DFT results

glassy In0.78Al0.13Si0.09O1.545 by r2SCAN+rVV10 (remark: a learned potential made the glass) → harmonic heat capacity at 500 K 0.469 J g⁻¹ K⁻¹, harmonic heat capacity at 600 K 0.485 J g⁻¹ K⁻¹
non-crystalline Co77Cr8Ta15 by r²SCAN (remark: a learned potential made the glass; some cells are partly ordered) → harmonic heat capacity at 500 K 0.316 J g⁻¹ K⁻¹, harmonic heat capacity at 600 K 0.319 J g⁻¹ K⁻¹